Computed values

According to r²SCAN, ordered Ba0.6Ca0.4 (Cmcm) has an atomization energy per atom of 2.08 eV atom⁻¹, a N(E_F) of 0.53 per eV per atom, an unenhanced Sommerfeld coefficient γ of 1.25 mJ/(mol K²) and a calculated density of 2.90 g cm⁻³.

According to r²SCAN, MgZn5 (Cmmm) has an E_above_hull of 80 meV per atom, an atomization energy per atom of 1.52 eV atom⁻¹, a N(E_F) of 0.27 per eV per atom, an unenhanced Sommerfeld coefficient γ of 3.84 mJ/(mol K²) and a calculated density of 6.41 g cm⁻³.

According to r²SCAN, Ca2In3Si2 (C2/m) has an E_above_hull of 116 meV per atom, an atomization energy per atom of 3.32 eV atom⁻¹, a N(E_F) of 0.33 per eV per atom, an unenhanced Sommerfeld coefficient γ of 5.46 mJ/(mol K²) and a calculated density of 4.81 g cm⁻³.

According to r²SCAN, ordered Sr0.5Ca0.5MoO4 (I-4m2) has a molar heat capacity at constant volume at 50 K of 27.6 J/(mol K), a molar heat capacity at constant volume at 100 K of 62.4 J/(mol K), a molar heat capacity at constant volume at 200 K of 97.2 J/(mol K), a molar heat capacity at constant volume at 298 K of 114.6 J/(mol K), a molar heat capacity at constant volume at 600 K of 136.8 J/(mol K) and a molar heat capacity at constant volume at 1000 K of 144.6 J/(mol K).

According to r²SCAN, harmonic, Be2SbI (I-42d) has a ratio of the frequencies just above and just below the lowest phonon gap in r2SCAN (1 for a gapless spectrum) of 1.3, a DFT-r2SCAN zero point energy of 45.2 meV per atom and an entropy of lattice vibrations at 298 K at the r2SCAN level of 121.6 J/(mol K).

At the GGA-PBEsol level, delta-WN shows a linear CTE α_avg (300 K) of 7.893 ×10⁻⁶ K⁻¹, a Grüneisen coefficient at a temperature of 300 K of 2.800, an isobaric heat capacity C_p at room temperature of 42.66 J/(mol K) and a S_298.15 of 48.00 J/(mol K).

According to r²SCAN, Sc4BiSb2Se (P2/m) has an E_above_hull of 33 meV per atom, an atomization energy per atom of 4.46 eV atom⁻¹, a N(E_F) of 0.30 per eV per atom, an unenhanced Sommerfeld coefficient γ of 5.68 mJ/(mol K²), a calculated density of 5.99 g cm⁻³ and a formation energy per atom including spin-orbit coupling of -1.204 eV atom⁻¹.

According to r²SCAN, HfPd2Au2 (C2/m) has an E_above_hull of 5 meV per atom, an atomization energy per atom of 4.90 eV atom⁻¹, a N(E_F) of 0.43 per eV per atom, an unenhanced Sommerfeld coefficient γ of 5.05 mJ/(mol K²), a calculated density of 15.58 g cm⁻³ and a formation energy per atom including spin-orbit coupling of -0.627 eV atom⁻¹.

According to r²SCAN, Ti6AgSn (P-6m2) has an E_above_hull of 63 meV per atom, an atomization energy per atom of 4.40 eV atom⁻¹, a N(E_F) of 0.59 per eV per atom, an unenhanced Sommerfeld coefficient γ of 11.04 mJ/(mol K²), a calculated density of 6.02 g cm⁻³ and a formation energy per atom including spin-orbit coupling of -0.126 eV atom⁻¹.

At the r²SCAN level, SrIn2SnO6 (R-3) shows a molar heat capacity at constant volume at 50 K of 35 J/(mol K), a molar heat capacity at constant volume at 100 K of 84 J/(mol K), a molar heat capacity at constant volume at 200 K of 160 J/(mol K), a molar heat capacity at constant volume at 298 K of 199 J/(mol K), a molar heat capacity at constant volume at 600 K of 235 J/(mol K) and a molar heat capacity at constant volume at 1000 K of 244 J/(mol K).

At the r²SCAN+rVV10 level, SrIn2Bi (P4/mmm) shows an E_above_hull of 63 meV per atom, an atomization energy per atom of 2.94 eV atom⁻¹, a N(E_F) of 0.42 per eV per atom, an unenhanced Sommerfeld coefficient γ of 3.92 mJ/(mol K²), a calculated density of 7.42 g cm⁻³ and a formation energy per atom including spin-orbit coupling of -0.490 eV atom⁻¹.

According to r²SCAN, La4Ga2Sn5 (P2/m) has an E_above_hull of 10 meV per atom, an atomization energy per atom of 4.24 eV atom⁻¹, a N(E_F) of 0.30 per eV per atom, an unenhanced Sommerfeld coefficient γ of 7.7 mJ/(mol K²), a calculated density of 6.81 g cm⁻³ and a formation energy per atom including spin-orbit coupling of -0.816 eV atom⁻¹.

According to r²SCAN+DMFT at 600 K with a fixed double counting, Y4Ni2Zn3 (P2/m) has a minimum of the magnetic-ion character at the VBM and at the CBM (DMFT, 0 if gapless or if the gap is set by a wide band) of 0.00 % and an electronic heat capacity coefficient by DMFT of 12.6 mJ/(mol K²).

At the r²SCAN level, NaCl-type TmS shows an E_above_hull of 0.0 meV per atom, a N(E_F) of 0.41 per eV per atom, an unenhanced Sommerfeld coefficient γ of 1.94 mJ/(mol K²) and a calculated density of 8.44 g cm⁻³.

According to r²SCAN, Nd3Ir4Ge13 (Pm-3n) (remark: 4f levels left out) has an E_above_hull of 77 meV per atom, a N(E_F) of 0.37 per eV per atom, an unenhanced Sommerfeld coefficient γ of 17.4 mJ/(mol K²), a calculated density of 9.49 g cm⁻³ and a formation energy per atom including spin-orbit coupling of -0.499 eV atom⁻¹.

According to r²SCAN, Cu7In3 (P-1) has an E_above_hull of 0.0 meV per atom, an atomization energy per atom of 3.48 eV atom⁻¹, a N(E_F) of 0.23 per eV per atom, an unenhanced Sommerfeld coefficient γ of 5.4 mJ/(mol K²) and a calculated density of 9.10 g cm⁻³.